formula & space group & case & functional & result \\
\hline
Cu$_{5}$Si & #189 & - & r2SCAN meta-GGA & V/N 11.5 Å³/atom \\
Ru$_{5}$Cr & #8 & - & r2SCAN meta-GGA & principal EFG component V$_{zz}$ at the Cr site -0.76 ×10²¹ V/m²; (V$_{xx}$ − V$_{yy}$)/V$_{zz}$ at the Cr site 0.68; absolute value of eQV_zz/h at the chromium nucleus 2.75 MHz; Cr NQR frequency ν$_{NQR}$ (highest line) 1.48 MHz \\
Ce5PuP6 & C2/m & - & r2SCAN meta-GGA & V/N 25.7 Å³/atom \\
Bi$_{2}$Sr$_{2}$O$_{5}$ & #14 & at 300 K & r2SCAN meta-GGA & lattice contribution to the thermal conductivity parallel to a 1.5 W/(m K); LTC along the b-axis 1.6 W/(m K); lattice thermal conductivity along the c axis 1.8 W/(m K) \\
beta-K$_{2}$CO$_{3}$ & - & chlorine substituting for oxygen, site 8f at 0.17 0.4 0.69 & r²SCAN with HSE06 band edges & transition level ε(+1/0) measured from the VBM 2.71 eV; transition level ε(+1/0) measured down from the CBM 3.08 eV; transition level ε(0/-1) measured from the VBM 3.51 eV; transition level ε(0/-1) measured down from the CBM 2.29 eV \\
β-InSe & - & tungsten substituting for indium, 1 in 16 & r²SCAN+D3(BJ) & substitutional energy 3.99 eV \\
Pd$_{6}$LaAs & #123 & - & SCAN & electronic density of states near the Fermi level (within about 0.2 eV) 0.425 states/eV per atom \\
Zr5Bi2 & C2/c & - & r2SCAN meta-GGA & occupation n_4d per Zr atom 3.1; E$_{F}$-referenced center of mass of the occupied Zr 4d partial DOS -1.46 eV; occupation n_6s per Bi atom 1.6; E$_{F}$-referenced center of mass of the occupied Bi 6s partial DOS -11.65 eV; occupation n_6p per Bi atom 3.6; E$_{F}$-referenced center of mass of the occupied Bi 6p partial DOS -3.50 eV \\
In$_{2}$Y$_{5}$Ge$_{2}$ & #64 & - & r2SCAN meta-GGA & ε′(633 nm) 0.77; ε$_{2}$ at 633 nm 14 \\
Sn$_{3}$PbO$_{8}$ & #10 & partner: Au(111) & r²SCAN+rVV10 & r2SCAN+rVV10 work of adhesion W$_{ad}$ with Au(111) 1.05 J m-2 \\
ZnCu$_{2}$SiS$_{4}$ & #31 & -1.5% biaxial strain in the (001) plane & PET-MAD-S 1.6 (machine-learned potential) & E(ε) − E(0) 4.152 meV/atom; average in-plane stress (σ$_{xx}$ + σ$_{yy}$)/2 (tensile > 0) -2.514 GPa \\
I4/mmm Sr4As2O(001) on P42/mnm Bi2MgO6(100) & - & - & r²SCAN+rVV10 & shortest interatomic distance across the interface 1.88 Å \\
La2BiS & P63/mmc & - & r2SCAN meta-GGA & shear modulus 34 GPa; E 87 GPa \\
W$_{2}$B$_{3}$ & #44 & - & r2SCAN meta-GGA & D(E$_{F}$) with spin-orbit interaction 0.25 per eV per atom; E$_{coh}$ (SOC) 7.03 eV per atom \\
CaP & #189 & - & r2SCAN meta-GGA & averaged LO-phonon energy E$_{LO}$ 38 meV \\
TaCuPS$_{5}$ & #2 & - & r²SCAN+rVV10 & computed band-gap energy 0.44 eV \\